Computed values

self-consistent phonons (a learned potential corrected by r²SCAN, on DFT's structure as the potential relaxed it when warm) run on SrPdHg4 [Cmcm], temperature: 300 finished: static ω_min in the supercell (SCPH, r2SCAN-corrected ML potential, T = 300 K) = 10 cm^-1, lowest static phonon frequency among unit-cell-doubling modes at 300 K from SCPH using an r²SCAN-corrected interatomic potential = 10 cm^-1, lowest static optical phonon frequency at Γ (SCPH, r²SCAN-corrected potential, 300 K) = 21 cm^-1, degree of anharmonicity at 300 K with zero-point vibrations included (SCPH, ML potential corrected to r2SCAN) = 0.38, SCPH lattice vibrational free energy at 300 K (r2SCAN-corrected machine-learned force field) = -95.7 meV atom⁻¹, vibrational entropy at 300 K by SCPH in a potential corrected to r2SCAN = 333.6 J/(mol K)